{"compound": "UO₃ (uranic oxide)", "space_group": "P6₃/mmc", "method": "the Wannier-Mott model (on r²SCAN's masses and permittivity)", "binding energy of the exciton by the Wannier-Mott model [eV]": 0.208, "radius of the exciton by the Wannier-Mott model [Å]": 3.9}
{"compound": "B₁₄Se₅", "space_group": "Cm", "method": "the Wannier-Mott model (on r²SCAN's masses and permittivity)", "binding energy of the exciton by the Wannier-Mott model [eV]": 0.168, "radius of the exciton by the Wannier-Mott model [Å]": 6.8}
{"compound": "Cu2ZrCl6", "space_group": "P-1", "method": "the Wannier-Mott model (on r²SCAN's masses and permittivity)", "binding energy of the exciton by the Wannier-Mott model [eV]": 0.488, "radius of the exciton by the Wannier-Mott model [Å]": 3.0}
{"compound": "cristobalite-type BPO4", "space_group": "I-4", "method": "the Wannier-Mott model (on r²SCAN's masses and permittivity)", "binding energy of the exciton by the Wannier-Mott model [eV]": 1.216, "radius of the exciton by the Wannier-Mott model [Å]": 2.4}